When MoMnCo2 [P4/mmm, tetragonal] is calculated with r2SCAN, the bulk modulus B_0 is 201 GPa. We ran r2SCAN+U on Li2MnCr3O8 [C2/m, monoclinic] and found that its saturation magnetic polarisation J_s is 0.42 T and its spin polarization at E_F is 96 %. When VNi4Pd2 [P1, triclinic] is calculated with r2SCAN, the (ρλ)_max (worst transport axis) is 22.9 ×10⁻¹⁶ Ω m² and the charge-current spin polarization P_j is 28 %. We ran r2SCAN+SOC on C30H30ClNO6S [P1] and found that its hole-band spin splitting is 0.00 meV and its spin splitting of the conduction band is 0.00 meV. We ran r2SCAN on NaBaBi [P-62m] and found that its lattice contribution to the thermal conductivity at 300 K, maximized over direction (Boltzmann equation, r2SCAN functional) is 2.17 W/m-K. We ran r2SCAN on Sr2Bi2O5 [P2_1/c, monoclinic] (at 300 K) and found that its median mean free path (MFP) of heat-conducting phonons is 12 nm, its median heat-carrier speed is 1.9 km s⁻¹ and its κ-weighted median phonon relaxation time is 5.7 ps. When the K2GeAs2 (110) surface [Ibam, orthorhombic] (K-terminated, with As beneath, from the bulk band edges) is calculated with r2SCAN+rVV10, the surface electron affinity (EA) is 1.17 eV. When AlV4S8 [F-43m] is calculated with r2SCAN, the pressure coefficient of the highest-frequency mode is 3.9 cm-1/GPa, the mode Grüneisen parameter of the highest-frequency phonon is 0.70, the minimum mode Grüneisen parameter for frequencies at or above 50 cm-1 is 0.7 and the K is 82 GPa.